## Sc3Se2 (Pnma), Zr replacing Sc (site 2 of 3), 1 in 24
MACE-MPA-0 (machine-learned potential) results
substitution energy: 0.4 eV

## Mg3In2F8 (C2/m)
hybrid DFT (HSE06) results
theoretical layer band gap: 4.90 eV

## La4Ir2Au5 (P2/m)
DFT (r2SCAN) results
interband ε2 (3 eV): 14
interband ε2 (5 eV): 7.3

## TlAgO2 (R-3m)
DFT (r2SCAN) results
states at Fermi level with spin-orbit coupling: 0.13 per eV per atom

## MgTlSb (Pnma)
r2SCAN+rVV10 results
electron mass (along c): 0.12 m_e
electron mass (along b): 0.23 m_e
electron mass (along a): 0.31 m_e

## YMoO3 (Pnma), (100) slab
r2SCAN+U results
surface energy: 1.6 J/m2

## Ca3Al2O6 (I4/mmm)
r2SCAN+rVV10 with independent particles and HSE06's gap results
Abbe number: 51.1
spread of the onset of absorption between polarisations: 0.54 eV
electronic permittivity by independent particles: 3.20
limiting solar efficiency of a film 500 nm thick: 0.0 %
absorption coefficient at 589 nm: 0.00 per μm

## HfZn12 (I4/mmm)
DFT (r2SCAN) results
elastic constant (C11): 214 GPa
elastic constant (C12): 45.0 GPa
elastic constant (C13): 76.6 GPa
elastic constant (C33): 152 GPa
elastic constant (C44): 69.6 GPa
elastic constant (C66): 50.8 GPa